{"compound": "GaMgNiPt", "space_group": "I-4m2", "method": "r²SCAN", "calculated energy gap including spin-orbit interaction [eV]": 0.00}
{"compound": "HfInLuN", "space_group": "P63mc", "method": "phonons alone in r2SCAN, at 300 K", "mean free path of conduction electrons at 300 K with the r2SCAN meta-GGA [nm]": 15.9}
{"compound": "Al6Ca4O12Te", "space_group": "I-43m", "method": "r²SCAN", "remark": "signs depend on the cell's orientation", "electronic part of the linear electro-optic coefficient r41 [pm/V]": 0.38}
{"compound": "Rb2PbGeCl6", "space_group": "P1", "method": "r2SCAN+rVV10", "electron effective mass along [1−1−1] [m_0]": 0.11, "me* (11° from [1−11]) [m_0]": 1.4, "me* (13° from [11−1]) [m_0]": 1.4}
{"compound": "TiHfCN", "space_group": "Pmm2", "method": "HSE06", "mean density of states in a window of roughly ±0.4 eV centred on EF [states/eV per atom]": 0.219}
{"compound": "Bi2Sc6Zn", "space_group": "P-62m", "method": "r²SCAN", "unscreened Drude plasma frequency ħω_p [eV]": 1.55, "lowest of the three principal unscreened plasma energies [eV]": 1.30, "lowest plasmon energy [eV]": 13.82, "total solar absorptance of an opaque surface [%]": 53, "daylight transmittance of a 10 nm film [%]": 37, "energy width ΔE of the hyperbolic window [eV]": 0.00}
{"compound": "ordered Ba0.25Sr2.75Fe2O6", "space_group": "C2/m", "method": "r2SCAN+U", "calculated band-gap energy [eV]": 2.22}
{"compound": "antiperovskite CuNNi3", "method": "r²SCAN", "CIE L*": 66, "a* coordinate in CIELAB color space": 9, "CIELAB b* (+ yellow, − blue)": 3, "C*": 10}
{"compound": "Ru2SiZr", "space_group": "Fm-3m", "method": "r²SCAN", "phonon free energy at 50 K [meV atom⁻¹]": 39, "phonon free energy at 100 K [meV atom⁻¹]": 38, "phonon free energy at 200 K [meV atom⁻¹]": 25, "phonon free energy at 298 K [meV atom⁻¹]": 2, "phonon free energy at 600 K [meV atom⁻¹]": -111, "phonon free energy at 1000 K [meV atom⁻¹]": -318}
{"compound": "BaO5Ti2", "space_group": "Pnma", "system": "+1.6% uniaxial strain along [010]", "method": "r²SCAN", "harmonic average of the effective mass of holes over crystal directions [m_0]": 3.227, "strain energy per atom [meV atom⁻¹]": 1.723, "uniaxial tensile stress (negative in compression) [GPa]": 2.615}
{"compound": "cubic ZnGa2O4(110) with a tetragonal AlGaAs2(112) [zincblende (110)] overlayer", "method": "r2SCAN+rVV10 with HSE06 band edges", "valence band lineup (film measured from the substrate) [eV]": 2.98, "conduction band lineup (film measured from the substrate) [eV]": 0.31}
{"compound": "P3SbSe6", "space_group": "P21/m", "method": "r2SCAN+D3(BJ)", "harmonic average of the effective mass of holes over crystal directions [m_0]": 0.521}
{"compound": "Ba2BrInO3", "space_group": "P4/nmm", "system": "+2% biaxial strain in the (001) plane", "method": "GW (G₀W₀@HSE06)", "calculated smallest valence-to-conduction band gap at the same k-point [eV]": 4.163}
{"compound": "GaLiSTe", "space_group": "Cc", "method": "r2SCAN shifted to the HSE06 gap", "direct optical absorption onset E_onset at 1 μm⁻¹ [eV]": 3.06, "calculated onset energy in excess of the band gap Eg [eV]": 0.02, "direct optical absorption onset E_onset at 10 μm⁻¹ [eV]": 3.34, "optical absorption coefficient for vertical transitions at a wavelength of 589 nm [per μm]": 0.00, "ideal solar cell efficiency η (thickness L = 0.5 μm, direct absorption) [%]": 3.8}
{"compound": "C5CrSi3Ti", "space_group": "P3m1", "system": "-0.5% biaxial strain in the (0001) plane", "method": "PBEsol+DMFT", "calculated band-gap energy [eV]": 0.00}
{"compound": "Al20PrTi2", "space_group": "Fd-3m", "method": "r²SCAN", "shortest Ti–Al distance [Å]": 2.59, "smallest aluminum–aluminum separation d_min [Å]": 2.72, "shortest Pr–Al distance [Å]": 3.17}